DFT results

When Au2O(SeO3)2 (Pba2) is calculated with the Bethe-Salpeter equation (on r2SCAN's bands), the lowest singlet exciton binding energy from the Bethe–Salpeter equation is 1.106 eV, the energy of the lowest singlet exciton relative to the lowest triplet is 377.3 meV and the E(first non-dark singlet) − E(S1) is 0.000 meV. We ran PBEsol on Mg2NF (I41/amd) and found that its lowest zone-center optical phonon frequency (negative if imaginary) is 114.8 cm^-1, its lattice thermal conductivity at 300 K, averaged over x, y and z is 15.57 W/(m K), its κph(300 K) perpendicular to the c axis is 17.42 W/(m K), its c-axis lattice thermal conductivity at 300 K is 11.86 W/(m K) and its orientation-averaged phonon thermal conductivity at 300 K for isotopically pure material is 15.88 W/(m K). When NiCu14Au (Amm2) is calculated with r2SCAN, the Bader volume averaged over Ni sites is 11.4 Å³, the Bader volume averaged over Cu sites is 11.5 Å³ and the Bader volume averaged over Au sites is 17.1 Å³. We ran r2SCAN on the (011) face of NaO16ScTi7 (Pmm2) (remark: may be polar) and found that its surface energy is 0.53 J m⁻². When As3CsMg3Zn (Pmm2) is calculated with r2SCAN+rVV10, the unsigned quadrupole coupling constant (QCC) of Zn is 22.3 MHz and the highest Zn NQR frequency is 6.64 MHz. We ran r2SCAN on O6RuScTi (P-31c) and found that its electron effective mass m* is 8.30 m_0. We ran r2SCAN on Hf4CuC2 (Cmcm) and found that its absorption cross section per unit volume of a small sphere in water from 400 to 700 nm is 18 μm²/μm³ and its absorption cross section per unit volume of a small sphere in water from 700 to 1350 nm is 6.4 μm²/μm³. We ran r2SCAN on CuMn2Se6Tl2 (C2/m) and found that its closest Cu–Se contact distance is 2.51 Å, its closest Mn–Se contact distance is 2.51 Å and its closest Tl–Se contact distance is 3.16 Å.